DFT results

Within r²SCAN, ScNiSi2 [#71] is found to have an electric field gradient (EFG) V_zz at nickel nuclei of -1.26 ×10²¹ V/m², an electric field gradient asymmetry η at the nickel nucleus of 0.95, a Ni quadrupolar coupling magnitude of 4.95 MHz and a frequency of the uppermost Ni NQR line of 2.83 MHz.

Within r2SCAN+rVV10, Ag2HgSnTe2Se2 [#5] is found to have a total magnetic moment per atom of 0.00 Bohr magnetons per atom.

Within r2SCAN+rVV10, Sr3Y2UP6 [C2/m] is found to have a constant-volume specific heat capacity at 298 K of 0.321 J/(g K).

Within HSE06, Sr2OTe [#129] (8 GPa) is found to have a change in cell volume of -12.20 %.

Sr2Au2Ge [#12] was studied in r²SCAN, where its distance between the nearest gold and germanium atoms equals 2.53 Å and its distance between the nearest strontium and gold atoms equals 3.23 Å.

V2Fe3Rh3 [#47] was studied in r²SCAN, where its volume dependence of the magnetic moment, ∂ln m/∂ln V equals 1.21 and its bulk modulus B equals 191 GPa.

Within r2SCAN+U shifted to the HSE06 gap, Mg3MnO4 [#139] is found to have a n_⊥c (λ = 589 nm) of 1.84 and a RI at 589 nm (along c) of 1.81.

Within r²SCAN, SrZnS2 [Pnma] is found to have an energy separation between the two highest valence bands of 0.00 eV.

gamma-aluminum hydride was studied in r²SCAN (remark: without LO-TO splitting), where its ω_max(Γ) equals 2102 cm⁻¹.

Within r²SCAN, Ca2AgGa3Al4 [#115] is found to have a wavelength at the reflectance minimum of 740 nm and a reflectivity at the bottom of the spectral dip of 50 %.

Within MACE-MPA-0 (machine-learned potential), Sr2In6Cd [#164] (remark: without LO-TO splitting) is found to have an ω_max(Γ) of 128 cm⁻¹.

Within HSE06, Ta3Rh [#63] is found to have a density of electronic states g(E) within roughly 0.2 eV on either side of the Fermi level of 0.457 states/eV per atom.

K2MnV2O7 [#113] was studied in r2SCAN+U and HSE06, where its position of the strongest infrared absorption band equals 768 cm⁻¹, its integrated intensity of the strongest infrared absorption band equals 2950 km/mol, its combined IR intensity of all vibrational modes equals 7293 km/mol and its highest LO frequency of the IR-active modes equals 981 cm⁻¹.

CsKTiSeS2 [#12] was studied in r2SCAN+rVV10, where its energy separation between the two highest valence bands equals 0.01 eV.

Cd2Zn3S2Te3 [R3m] (+0.8% biaxial strain in the (0001) plane) was studied in GGA-PBEsol, where its volume equals 26.9 Å³ per atom.

YAuIn5 [#123] was studied in r²SCAN, where its g(E_F) equals 0.36 per eV per atom.

Cd2Be2S3Se [#38] (7.5 GPa) was studied in HSE06, where its calculated smallest direct gap equals 2.722 eV.

Within r²SCAN, Th4P3S [#166] is found to have a formation energy from the elements of -1.83 eV per atom.

Within r²SCAN, ScHf2Fe4Si4 [#12] is found to have an electric field gradient (EFG) V_zz at scandium nuclei of -1.74 ×10²¹ V/m², an electric field gradient asymmetry η at the scandium nucleus of 0.70, a Sc quadrupolar coupling magnitude of 9.27 MHz, a frequency of the uppermost Sc NQR line of 1.88 MHz, an electric field gradient (EFG) V_zz at hafnium nuclei of -15.2 ×10²¹ V/m² and an electric field gradient asymmetry η at the hafnium nucleus of 0.37.

Within r²SCAN, cubic Laves phase CaPt2 is found to have a calculated density of 12.78 g/cm³, an E_compound − E_competing phases of -99 meV per atom, a cohesive energy E_c of 5.50 eV per atom and an electronic DOS g(E_F) of 0.68 per eV per atom.

YB4 (yttrium tetraboride) [#127] was studied in r2SCAN + spin-orbit coupling (remark: The undoped crystal's own electrons and holes change the coefficient by 10 μV/K or more up to 10²¹ per cm³ at 300 K, up to 10²¹ at 600 K and up to 10²¹ at 900 K, and the second set's often at heavier doping and lower temperature too. Those values hang on the overlap, and on giving electrons and holes the same relaxation time. r2SCAN can close a real gap. HSE06 gives these bands no gap), where its thermoelectric power of the undoped crystal at room temperature equals 2 μV K⁻¹, its thermoelectric power of the undoped crystal at 600 K equals 2 μV K⁻¹ and its thermoelectric power of the undoped crystal at 900 K equals 2 μV K⁻¹.

Al–Hf–O glass (23.5 at.% Al, 13.8 at.% Hf and 62.8 at.% O) was studied in r2SCAN with HSE06's shift (remark: a learned potential made the glass), where its calculated Tauc bandgap E_g equals 5.876 eV and its n (λ = 633 nm) equals 1.843.

Within r²SCAN, a neutral oxygen interstitial defect in BaPtN [#131] (24 atoms/cell) is found to have a largest atomic shift in the host crystal of 0.205 Å.

Within r²SCAN, Ca5Ga2N4 [Cmce] is found to have a total magnetic moment per atom of 0.06 Bohr magnetons per atom.

S on O's site next to Ti on Hf's site in monoclinic HfO2 [P21/c] was studied in HSE06 (remark: S_O–Ti_Hf(+6) may not be converged; the host may rearrange around S_O–Ti_Hf(+6); the host may rearrange around S_O(+6); S_O(+6) may not be converged), where its pairing energy (S_O•••••• + Ti_Hf× → (S_O-Ti_Hf)••••••, energy released on pairing) equals 1.14 eV.

ZrP2 (zirconium diphosphide) [#62] was studied in HSE06 + spin-orbit coupling, where its intrinsic conductivity per unit relaxation time (σ/τ) at room temperature equals 110 ×10¹⁸ per Ω m s, its intrinsic conductivity per unit relaxation time (σ/τ) at T = 600 K equals 110 ×10¹⁸ per Ω m s and its intrinsic conductivity per unit relaxation time (σ/τ) at T = 900 K equals 110 ×10¹⁸ per Ω m s.

HfPd8Ga2 [C2/m] was studied in r²SCAN, where its mean Bader atomic volume of hafnium equals 12.5 Å^3, its mean Bader atomic volume of palladium equals 16.5 Å^3 and its mean Bader atomic volume of gallium equals 11.6 Å^3.

Eu2BiSb2 [#71] (+2% [010] uniaxial strain, lateral dimensions fixed) was studied in BEEF-vdW, where its density of electronic states g(E) within roughly 0.2 eV on either side of the Fermi level equals 1.318 states/eV per atom, its spin polarisation near the Fermi level equals 73.43 % and its maximum site-projected spin moment equals 6.570 Bohr magnetons.

C4H2O4Pb [#14] was studied in r2SCAN+rVV10, where its rigidity modulus equals 12.4 GPa, its tensile modulus equals 31.2 GPa, its Poisson's ratio σ equals 0.26, its calculated density equals 4.18 g/cm³, its bulk modulus B equals 21.1 GPa and its A_U equals 0.53.

Within HSE06, carbon at the oxygen position in La6WO12 [#148] (18f site, fractional coordinates 0.04, 0.86, 0.89) is found to have an E(3+/4+) - E_VBM of 1.18 eV, an E_CBM - E(3+/4+) of 3.39 eV, an E(2+/3+) - E_VBM of 1.41 eV, an E_CBM - E(2+/3+) of 3.16 eV, an E(+/2+) - E_VBM of 2.64 eV and an E_CBM - E(+/2+) of 1.93 eV.

Co2AuZn3 [#65] was studied in r²SCAN, where its density of states at the Fermi level with spin-orbit coupling equals 0.25 per eV per atom.

Within r²SCAN, wurtz-stannite Cu2HgSiSe4 is found to have a m_e*[001] of 0.087 m_e, an electron effective mass along a of 0.087 m_e and an electron effective mass m_e* along the b direction of 0.11 m_e.